DFT results

Task: estimate the r²SCAN+rVV10 result for Ga2TeF4 (space group P2_1/c, no. 14).
Answer: cell volume (Z = 4) 481.0 Å³

Q: What does Stillinger-Weber (force field) give for Cd2ZnS2Se (space group Imm2, no. 44)?
A: The cell volume (Z = 2) is 289.2 Å³.

Task: estimate the HSE06 result for NbZnIn2 (space group P4/mmm, no. 123).
Answer: cell volume (Z = 1) 75.34 Å³

Q: What does PBEsol give for GaAl2N3 (space group Cm, no. 8)?
A: The cell volume (Z = 4) is 258.3 Å³.

Q: What does r2SCAN give for Rb2Pb(OH)6 (space group R-3, no. 148)?
A: The cell volume (hexagonal axes, 45 atoms) is 530.5 Å³.

Task: estimate the PET-OMat-S (machine-learned potential) result for K2SeBr3I3 (space group R3m).
Answer: cell volume (hexagonal axes) 1059 Å³ and number of atoms in the cell 27

Task: estimate the r²SCAN+rVV10 result for RbKAs2P (space group Fmmm, no. 69).
Answer: cell volume 1264 Å³ and number of atoms in the cell 40

Task: estimate the PET-MAD-S 1.6 (machine-learned potential) result for W3Mo3Al2 (space group R32, no. 155).
Answer: cell volume (hexagonal axes) 367.9 Å³ and number of formula units Z 3

Q: What does PBEsol give for ScCuSe2 (space group Pnma, no. 62)?
A: The cell volume (Z = 4) is 319.0 Å³.

Task: estimate the r²SCAN+rVV10 result for inverse Heusler Mn2CoSi (space group F-43m, no. 216).
Answer: cell volume (16 atoms) 177.3 Å³ and volume per atom 11.08 Å³

Q: What does r²SCAN+rVV10 give for LaCu13 (space group Fm-3c, no. 226)?
A: The cell volume (112 atoms) is 1492 Å³.

Q: What does PET-OMat (a learned potential that was trained on PBE), at its own relaxed structure and not DFT's give for Heusler Pd2TiIn?
A: The cell volume is 269.1 Å³, the number of formula units Z is 4 and the volume per atom is 16.82 Å³.